Computed values

| compound | space group | system | method | mean ε_trans [%] |
|---|---|---|---|---|
| α-Ti | P63/mmc | -1% uniaxial strain along [0001] | PBEsol | 0.312 |
| PbGeSeO₆ | P312, No. 149 | +0.75% uniaxial strain along [0001] | HSE06 | -0.121 |
| Hf₂SSe₂Te | P3m1, No. 156 | -0.75% uniaxial strain along [11-20] | r2SCAN+D3(BJ) | 0.145 |
| tetragonal molybdenum monoboride | - | +3% uniaxial strain along [001] | r2SCAN | -0.701 |
| Si₃Ge₂Sn | P3m1, No. 156 | -2.4% uniaxial strain along [0001] | HSE06 | 0.411 |
| 1T-titanium(IV) selenide | P-3m1, No. 164 | -1.2% uniaxial strain along [1-100] | r2SCAN+D3(BJ) | 0.278 |
| Mg₂SnSiN₄ | I-4, No. 82 | +2% uniaxial strain along [001] | PBEsol | -0.781 |